Crystal  Space group  Case  Functional  Remark  Result
ScIrF6  R-3, no. 148  positive charge carriers (holes)  HSE06 + SOC  The holes are so heavy that they may hop rather than move in bands, which the calculation assumes  maximum power factor per unit relaxation time (PF/τ) at 300 K 6.5 ×10¹⁰ W/(m K² s); maximum power factor per unit relaxation time (PF/τ) at 600 K 5.7 ×10¹⁰ W/(m K² s); maximum power factor per unit relaxation time (PF/τ) at 900 K 4.3 ×10¹⁰ W/(m K² s)
FrCuBr3  I4/mmm  -  r2SCAN+rVV10  -  ΔE_hull 0.0 meV/atom; density ρ 5.75 g/cm³; formation energy per atom including spin-orbit coupling -1.088 eV/atom
monoclinic ZrO2  -  F–H complex (F_{i}–H_{i})  HSE06  F_i–H_i can rearrange into a lower defect; the host may rearrange around F_i(0); F_i can rearrange into a lower defect  binding energy of the complex (positive if bound) for F_{i}[0] + H_{i}[1+] -> (F_{i}–H_{i})[1+] 0.28 eV
Cr3TiO6  P1, no. 1  -  r2SCAN+U  -  bulk modulus B 223 GPa
VMoSe2S2  P-6m2  -  r2SCAN+rVV10  -  real part of the dielectric constant at a wavelength of 633 nm 19; imaginary part of the relative permittivity at 633 nm 11
BaPd4Si2  P42/mnm  -  r2SCAN  -  bulk modulus B 114 GPa
CaRh3SnSi  P-6m2, no. 187  -  r2SCAN  -  worst-axis resistivity scaling figure of merit ρ_0 × λ 37.0 ×10⁻¹⁶ Ω m²
MgIr2  P63/mmc  -  Eliashberg theory (on r2SCAN's linear response, with PBEsol's spin-orbit correction)  -  r2SCAN electronic specific heat coefficient γ, including any spin-orbit correction 8.11 mJ/(mol K²); r2SCAN superconducting critical temperature from the anisotropic Eliashberg equations with any spin–orbit coupling (SOC) correction applied 2.8 K; electron-phonon coupling constant 0.61; superconducting critical temperature T_c from the isotropic Eliashberg equations 2.2 K; relative spread of the superconducting gap over the Fermi surface (r2SCAN, with any SOC correction) 36 %; intrinsic London penetration depth from r²SCAN, with any correction for spin-orbit coupling 68 nm
LaSbS3  P21/c, no. 14  -  r2SCAN+rVV10  -  monolayer thickness excluding van der Waals radii 5.57 Å; basal spacing of the crystal 6.79 Å; d_min (interlayer, atom to atom) 3.37 Å
Y5Re2O12  C2/m, no. 12  -  r2SCAN  -  magnetic moment 0.1 μB per atom
Zr2Ti4FeAs2  Amm2  -  SevenNet-0 (machine-learned potential)  -  bulk modulus B 122 GPa
TiV4Ge3  I4/mcm, no. 140  -  r2SCAN  -  density ρ 6.72 g/cm³; E_hull (compound itself excluded from the hull) 71 meV/atom; E_coh 4.81 eV/atom; density of states at the Fermi level 0.65 per eV per atom
Ti3Pd4Sb4  I-42m, no. 121  conduction electrons  r2SCAN + SOC  The undoped crystal's own electrons and holes change the coefficient by 10 μV/K or more up to 10¹⁸ per cm³ at 600 K and up to 10²⁰ at 900 K, and the second set's often at heavier doping and lower temperature too. Those values, of which some even have their sign reversed, hang on the gap, and on giving electrons and holes the same relaxation time  maximum power factor per unit relaxation time (PF/τ) at 300 K 15 ×10¹⁰ W/(m K² s); maximum power factor per unit relaxation time (PF/τ) at 600 K 37 ×10¹⁰ W/(m K² s); maximum power factor per unit relaxation time (PF/τ) at 900 K 47 ×10¹⁰ W/(m K² s)
γ-ZrH  -  -  r2SCAN  -  mean Zr on-site force constant 159 N/m; mean H on-site force constant 90 N/m
Ca2Cu5N3  Amm2, no. 38  -  r2SCAN  the magnetic order is undecided  maximum magnetic moment on an individual atom 0.06 μ_B; J_s 0.01 T; absolute DOS spin polarization at E_F 45 %
ordered Mg0.75Zn0.25Se0.5Te0.5  Pmm2, no. 25  -  PET-OMAD-S (machine-learned potential)  -  enthalpy of formation -0.9 eV/atom
(111) fluorite-type AuGa2 surface  -  film thickness 14.0 Å  LDA  doubtful  work function Φ 4.5 eV
C4H12F10N2Th2  P21/c, no. 14  -  HSE06  -  calculated smallest direct gap 9.06 eV; calculated fundamental gap including spin–orbit effects 9.02 eV; calculated minimum direct band gap with spin-orbit coupling 9.02 eV
(001) ordered In0.5GaAl0.5Se3 surface  C2/c, no. 15  film thickness 6.5 Å  r2SCAN  -  surface IP 6.2 eV
BaFe4InO7  P21, no. 4  -  HSE06  -  calculated smallest direct gap 1.60 eV
Rh2TeO6  P42/mnm, no. 136  positive charge carriers (holes)  HSE06 + SOC  -  S (900 K, doping 1e+18 cm⁻³) 775 uV/K; S (900 K, doping 1e+19 cm⁻³) 629 uV/K; S (900 K, doping 1e+20 cm⁻³) 431 uV/K; S (900 K, doping 1e+21 cm⁻³) 234 uV/K
C2/m Nb2Se(001) on Pca21 HfO2(110)  -  -  r2SCAN+rVV10  this method failed a lab check: work of separation  work of interfacial separation 1.30 J m⁻²
Rb2CdGeCl6  Fm-3m, no. 225  -  r2SCAN+rVV10 shifted to the HSE06 gap  -  n_∞ 1.93; optical permittivity ε_opt 3.73; optical constant n at 589 nm 2.02; Abbe value 12; photon energy hν at the 1 per micron onset of direct absorption 3.52 eV; calculated offset of the absorption onset above the band gap 0.91 eV
SrHfP2O8  P-3, no. 147  -  HSE06  -  calculated E_g (direct) 6.158 eV; median optical transition energy 12.77 eV